DFT results

tetragonal Al<sub>2</sub>CTe in I-42d | r2SCAN | Al root mean square displacement (1D RMSD) at 298 K: 0.079 Å | C root mean square displacement (1D RMSD) at 298 K: 0.074 Å | Te root mean square displacement (1D RMSD) at 298 K: 0.075 Å
trigonal Co<sub>6</sub>NiTa<sub>2</sub>V<sub>2</sub> in P3m1, -3% biaxial strain in the (0001) plane | r2SCAN | cell volume per atom: 12 Å^3/atom